First-principles data

Pt3Sc2Zn3Zr (Amm2) by r2SCAN → average distance d_avg from Zr to the 11 nearest atoms 2.943 angstrom